Simulation summary

crystal & space group & case & functional & result \\
\hline
Mg$_5$CdZn$_4$Sn$_2$ & I4/mmm, tetragonal & +1.6% (001) biaxial strain & GGA-PBEsol & frequency of the lowest Γ-point optical mode (negative values denote imaginary frequencies) 28.29 cm⁻¹ \\
ScCu$_2$Ge$_2$ & I4/mmm, tetragonal & - & r²SCAN & real part of the dielectric function at 633 nm -1.3; ε″(633 nm) 21 \\